Simulation summary

According to PET-OMat-S (machine-learned potential), monoclinic ordered Mo2As2.5P0.5 (Cm, monoclinic) has a B0 of 123 GPa.